PBEsol predicts that Y3ScBi4O12 (Pm) has a unit cell volume of 296.3 Å³ and a number of formula units Z of 1.

PBEsol predicts that L12 Cu3Ag has a volume of the conventional unit cell of 50.90 Å³ and a number of formula units Z of 1.

r2SCAN gives K2BaPu3O12 (P-1) a unit cell volume (18 atoms) of 314.3 Å³.

PBE+U predicts that MnBSbO5 (P3121) has a unit cell volume (24 atoms) of 290.2 Å³ and a volume per atom of 12.09 Å³.